Simulation summary

Compound, Space group, System, Method, d_max from Se to its first coordination shell [Å], Relative change in the (100) interplanar spacing [%]
orthorhombic ordered CdSe0.25Te0.25S0.5, "Amm2, No. 38", +0.8% biaxial strain parallel to (100), r²SCAN, 2.684, -0.766